Calculated properties

- ZrVSi2 in Immm: GGA-PBEsol unit cell volume 122.4 Å³, number of atoms in the cell 8
- PrNi2In in Pmma: r²SCAN unit cell volume (Z = 2) 148.7 Å³